At the DFT (r2SCAN) level, CsZnBiBr6 in P312 (in the unit cell of CsCdBiBr6) (remark: without LO-TO splitting) shows a top zone-centre optical mode of 163 1/cm.
At the DFT (r2SCAN) level, cubic GaIrLi$_{2}$ in F$\bar{4}$3m, cubic shows a stiffness matrix element C$_{11}$ of 133 GPa, a stiffness matrix element C$_{12}$ of 91.8 GPa and a stiffness matrix element C$_{44}$ of 73.0 GPa.
According to r²SCAN+rVV10 shifted to the HSE06 gap, Ba2GaAsTe5 in Cmc21 has a long-wavelength refractive index of 3.21, an ε$_{∞}$ of 10.3, an index of refraction at 589 nm of 4.14, a double refraction at long wavelengths of 0.472, a birefringence Δn at 589 nm of 1.340 and a direct-transition absorption onset at α = 1 × 10⁴ cm⁻¹ of 1.53 eV.
At the r²SCAN+rVV10 level, the trigonal PtSe$_{2}$ (0001)/rhombohedral Bi$_{2}$Se$_{3}$ (0001) interface (remark: this method failed a lab check: work of separation) shows a work of separation W$_{sep}$ of 0.26 J m⁻².
At the DFT (r2SCAN) level, hexagonal Ag$_{3}$Ni$_{2}$O$_{4}$ in P6$_{3}$/mmc, hexagonal shows a Ni–O nearest-neighbor distance of 1.94 Å and an Ag–O nearest-neighbor distance of 2.08 Å.
Experimentally, unstrained TiS2 (1T, P-3m1) has a band gap of 0.17 eV. According to HSE06+D3(BJ), TiS2 in P63mc (+2.4% biaxial strain in the (0001) plane) has a calculated E$_{gap}$ of 0.73 eV.
According to r²SCAN+rVV10 shifted to the HSE06 gap, monoclinic PSbSr$_{2}$Zn in P2$_{1}$/m, monoclinic has a long-wavelength refractive index of 2.98, an ε$_{∞}$ of 8.87, an index of refraction at 589 nm of 4.05, a double refraction at long wavelengths of 0.477, a birefringence Δn at 589 nm of 1.194 and a direct-transition absorption onset at α = 1 × 10⁴ cm⁻¹ of 1.76 eV.
According to r²SCAN+SOC, p-type carriers in monoclinic BiCaCuS$_{3}$ in P2$_{1}$/m, monoclinic (remark: The undoped crystal's own electrons and holes change the coefficient by 10 μV/K or more up to 10¹⁹ per cm³ at 600 K and up to 10²⁰ at 900 K, and the second set's often at heavier doping and lower temperature too. Those values, of which some even have their sign reversed, hang on the gap, and on giving electrons and holes the same relaxation time. r2SCAN usually makes a gap too narrow. HSE06 gives these bands a gap of 1.22 eV) has a (PF/τ)_max (300 K) of 13 ×10¹⁰ W/(m K² s), a (PF/τ)_max (600 K) of 15 ×10¹⁰ W/(m K² s) and a (PF/τ)_max (900 K) of 16 ×10¹⁰ W/(m K² s).
At the r²SCAN shifted to the HSE06 gap+SOC level, rhombohedral Al$_{2}$Cl$_{8}$CsTl in R$\bar{3}$, rhombohedral shows a direct-transition absorption onset at α = 1 × 10⁴ cm⁻¹ of 5.50 eV, a calculated blueshift of the absorption onset from the bandgap of 0.00 eV, a direct-transition absorption onset at α = 10 × 10⁴ cm⁻¹ of 5.58 eV, an α$_{direct}$ at λ = 589 nm of 0.00 per μm and an ideal PCE at 0.5 μm absorber thickness (direct transitions only) of 0.0 %.
According to r²SCAN+U and HSE06, Sr3Fe2WO9 in C2/m has a strongest infrared line wavenumber of 216 1/cm, a maximum IR mode intensity of 2008 km/mol, a total intensity of the IR-active modes of 19136 km/mol and a highest polar LO phonon frequency of 843 1/cm.
At the DFT (r2SCAN) level, the neutral point defect Vac$_{\mathrm{Si}}$ in orthorhombic La$_{2}$Rh$_{3}$Si$_{5}$ in Ibam, orthorhombic (4b site (0.5, 0, 0.25), under Si-rich conditions) shows an unrelaxed defect formation energy of 1.96 eV and a net magnetic moment change Δμ of 0.0 μB.
At the r²SCAN+U level, CsCrP2O7 in #14 shows a B/G of 1.39, a longitudinal sound velocity of 5.88 km/s, a v$_{t}$ of 3.57 km/s, a v$_{m}$ of 3.94 km/s, a Θ$_{D}$ of 487 K and a lower limit of lattice thermal conductivity of 1.2 W/m·K.